{"compound": "melt-quenched amorphous N38Zr62", "method": "r2SCAN meta-GGA", "remark": "a learned potential made the glass; some cells are partly ordered; this method failed its lab check", "thermal conductivity κ at 100 K [W/m·K]": 1.32, "thermal conductivity κ at 150 K [W/m·K]": 1.85, "thermal conductivity κ at 200 K [W/m·K]": 2.34, "thermal conductivity κ at 250 K [W/m·K]": 2.80, "thermal conductivity κ at 400 K [W/m·K]": 4.17, "thermal conductivity κ at 500 K [W/m·K]": 5.09}
{"compound": "amorphous Ni42W35B15P8", "method": "r2SCAN meta-GGA", "remark": "a learned potential made the glass; this method failed its lab check", "thermal conductivity κ at 100 K [W/m·K]": 1.83, "thermal conductivity κ at 150 K [W/m·K]": 2.60, "thermal conductivity κ at 200 K [W/m·K]": 3.34, "thermal conductivity κ at 250 K [W/m·K]": 4.07, "thermal conductivity κ at 400 K [W/m·K]": 6.25, "thermal conductivity κ at 500 K [W/m·K]": 7.74}
{"compound": "melt-quenched amorphous N34Pd8Zr58", "method": "r2SCAN meta-GGA", "remark": "a learned potential made the glass; some cells are partly ordered; this method failed its lab check", "thermal conductivity κ at 600 K [W/m·K]": 6.30}
{"compound": "a-Al12Mo51Y20Zr17", "method": "r2SCAN meta-GGA", "remark": "a learned potential made the glass; this method failed its lab check", "thermal conductivity κ at 100 K [W/m·K]": 1.92, "thermal conductivity κ at 150 K [W/m·K]": 2.73, "thermal conductivity κ at 200 K [W/m·K]": 3.51, "thermal conductivity κ at 250 K [W/m·K]": 4.28, "thermal conductivity κ at 400 K [W/m·K]": 6.60, "thermal conductivity κ at 500 K [W/m·K]": 8.16}